With r2SCAN+U+rVV10, we obtain for CoOF [Pmmn] a calculated energy gap of 2.05 eV.

With DFT (r2SCAN), we obtain for Nb$_{12}$PtGa$_3$ [Pmmm] a calculated energy gap of 0.00 eV.

With DD-PBE0, we obtain for K$_2$PtH$_4$ [I4/mmm] a calculated energy gap of 5.21 eV.

With DFT (r2SCAN), we obtain for Na$_3$LiZr$_3$Se$_8$ [R$\bar{3}$m] a calculated energy gap of 0.74 eV.

Calculations on PtPS [Pbcn] with hybrid DFT (HSE06) yield a calculated energy gap of 2.46 eV.

Calculations on orthorhombic Sb$_2$Se$_3$ with r2SCANh yield a calculated energy gap of 1.61 eV. As measured, it has a band gap of 1.15 eV.

With DFT (r2SCAN), we obtain for Y5Ru [C2/m] a calculated energy gap of 0.00 eV.

Calculations on SrMnSbF [P4/nmm] with GW (G0W0@r2SCAN) yield a calculated energy gap of 1.55 eV.

With LAK, we obtain for Pt2Si3 [P63/mmc] a calculated energy gap of 0.00 eV.

With PBEsol+D3, we obtain for Al$_5$GaN$_5$As [P1] a calculated energy gap of 0.80 eV.

Calculations on CaLaY [I4mm] with DFT (r2SCAN) yield a calculated energy gap of 0.00 eV.

Calculations on CaUO$_4$ [R$\bar{3}$m] with WC yield a calculated energy gap of 2.29 eV.

Calculations on ScAuSi [P$\bar{6}$m2] with hybrid DFT (HSE06) yield a calculated energy gap of 0.00 eV.

With hybrid DFT (HSE06), we obtain for Sn$_2$TaNbO$_7$ [Cm] (+1% axial strain in the [001] direction) a calculated energy gap of 2.61 eV.

Calculations on VSbO$_4$Se [P2$_1$] with r2SCAN+U+rVV10 yield a calculated energy gap of 0.70 eV.

With sX-LDA, we obtain for PbAs$_2$S$_4$ [R$\bar{3}$m] a calculated energy gap of 1.06 eV.

Calculations on CsGaHP$_3$O$_{10}$ [P2/c] with hybrid DFT (HSE06) yield a calculated energy gap of 7.01 eV.

With DFT (r2SCAN), we obtain for Ca$_2$(SO$_3$)(SO$_4$) [P$\bar{1}$] a calculated energy gap of 5.21 eV.

Calculations on C$_7$H$_{10}$S$_2$ [Fdd2] with hybrid DFT (HSE06) yield a calculated energy gap of 4.75 eV.

Calculations on the (010) surface of YHOS [P21/m] (9.7 Å film) with DFT (r2SCAN) yield a calculated energy gap of 3.21 eV.

Calculations on Sr$_3$OsO$_6$ [P$\bar{1}$] with hybrid DFT (HSE06) yield a calculated energy gap of 1.04 eV.

Calculations on Cr$_3$NiN [P$\bar{4}$m2] with hybrid DFT (HSE06) yield a calculated energy gap of 0.00 eV.

With DFT (r2SCAN), we obtain for LiHg$_2$PS$_4$ [Pmn2$_1$] a calculated energy gap of 1.64 eV.

Calculations on C$_{20}$H$_{12}$F$_6$O$_4$ [P$\bar{1}$] with r2SCAN+rVV10 yield a calculated energy gap of 2.24 eV.